Calculated properties

* Mg2PSe (Cmmm, orthorhombic): r2SCAN+SOC spin splitting ΔE_VB 0.00 meV, spin-splitting parameter α of the valence band 0.00 eV Å, spin-orbit-induced spin splitting in the conduction band 0.00 meV, conduction-band spin-splitting constant α 0.00 eV Å
* Tb2Ti2O5S2 (I4/mmm, tetragonal), oxygen monovacancy, 8g site at (0, 0.5, 0.1): r2SCAN with HSE06 band edges (remark: further charges may be stable; 4f levels left out) (2+/0) charge transition level above the VBM 1.50 eV, (2+/0) charge transition level below the CBM 0.39 eV